With GGA-PBE, we obtain for Ga (Cmce, #64) (remark: doubtful) a mean Fermi velocity of 7.263 10⁵ m/s. Calculations on B2O3 (C2, #5) with r2SCAN+rVV10 yield a net moment of 0.00 μB per atom. Calculations on the (001) surface of Ni (Fm-3m) (15.8 Å film) with GGA-PBE yield a net moment of 0.67 μB per atom. Calculations on NaNbO3 (Pnma, #62) with r2SCAN meta-GGA yield a density of 4.65 g/cm³, an energy above competing phases of 7 meV/atom and a cohesive energy of 5.94 eV/atom. Experiment gives NaNbO3 (lueshite, Pbcm) a density of 4.44 g/cm³.